First-principles data

When Mo2WPt6Cu3 (Cmmm) is calculated with PBEsol, the cell volume is 338.3 Å³ and the number of atoms in the cell is 24.

When CsNdS2 (P63/mmc) is calculated with SOGGA, the cell volume (Z = 2) is 233.6 Å³.